Sr₃Mg₂Ag₄ (C2/m)
functional: r2SCAN
real part of the dielectric constant at a wavelength of 633 nm: -11
imaginary part of the dielectric function at 633 nm: 7.6

Hf2ZrSe (Cmcm)
functional: r2SCAN
real part of the dielectric constant at a wavelength of 633 nm: 0.94
imaginary part of the dielectric function at 633 nm: 24

Ti₆CTe (R3̄m)
functional: r2SCAN
real part of the dielectric constant at a wavelength of 633 nm: 6.7
imaginary part of the dielectric function at 633 nm: 26

PaRuIn (C2/m)
functional: r2SCAN
real part of the dielectric constant at a wavelength of 633 nm: 3.6
imaginary part of the dielectric function at 633 nm: 19

La₂MgIr₄Si₃ (P4̄m2)
functional: r2SCAN
real part of the dielectric constant at a wavelength of 633 nm: 5.4
imaginary part of the dielectric function at 633 nm: 16

SrBiO3 (R-3c)
functional: r2SCAN
real part of the dielectric constant at a wavelength of 633 nm: 2.2
imaginary part of the dielectric function at 633 nm: 0.22

SrCaPd₅As₂ (P4/mmm)
functional: r2SCAN
real part of the dielectric constant at a wavelength of 633 nm: -1.0
imaginary part of the dielectric function at 633 nm: 12

CaPt₂Au₃ (P6/mmm)
functional: r2SCAN
real part of the dielectric constant at a wavelength of 633 nm: -4.6
imaginary part of the dielectric function at 633 nm: 15